First-principles data

Crystal	Symmetry	Functional	net magnetization [μB/atom]
MgMn2S4	#74	r2SCAN	0.00
LaNiB3O7	#67	r²SCAN+U+rVV10	0.00